According to DFT (r2SCAN), Zr4CoPd [P4/mmm] has a volume of the unit cell (6 atoms) of 116.2 Å³.
According to DFT (r2SCAN), CuBO2 [I-42d] has a volume of the unit cell (16 atoms) of 128.3 Å³.
At the r2SCAN+rVV10 level, BaMg2V2O8 [R-3] shows a unit cell volume (hexagonal axes, 39 atoms) of 489.8 Å³ and a volume per atom of 12.56 Å³.
At the revTPSS level, L12 YPd$_3$ [Pm$\bar{3}$m, no. 221] shows a volume of the conventional unit cell (4 atoms) of 67.20 Å³.
According to DFT (PBE), NiCuAl [Imm2, no. 44] has a cell volume (6 atoms) of 73.17 Å³.
According to DFT (r2SCAN), HfSn2O4 [P21/c] has a unit-cell volume (Z = 2) of 239.7 Å³.
At the r2SCAN+rVV10 level, AlBSF4 [Fmmm] shows a unit cell volume of 637.8 Å³ and a number of atoms in the cell of 56.
According to DFT (PBEsol), Al$_6$PAs$_5$ [P$\bar{4}$m2, no. 115] has a volume of the unit cell (Z = 1) of 269.9 Å³.
According to hybrid DFT (HSE06), Mg$_2$PbSiSb$_4$ [I$\bar{4}$, no. 82] has a volume of the conventional unit cell of 528.1 Å³ and a number of atoms in the cell of 16.
At the DFT (r2SCAN) level, ZrGa [Cmcm, no. 63] shows a cell volume V of 153.9 Å³ and a number of atoms in the cell of 8.
At the DFT (r2SCAN) level, NpTc$_2$ [R$\bar{3}$m, no. 166] shows a conventional cell volume (hexagonal axes) of 325.6 Å³, a number of formula units Z of 6 and a volume per atom of 18.09 Å³.
At the optB88-vdW level, WAlS$_4$ [Cmmm, no. 65] shows a volume of the conventional unit cell of 230.5 Å³ and a number of formula units Z of 2.